First-principles data

* Ag2Al2Se2TeS (P1), at 4 GPa: r2SCAN longest distance from S to its first shell of neighbours 2.509 Å, change in volume -6.968 %